At the r2SCAN with the coupling to phonons level, orthorhombic Pt2NiGe in Fmmm shows a γ (r2SCAN) of 2.04 mJ/(mol K²).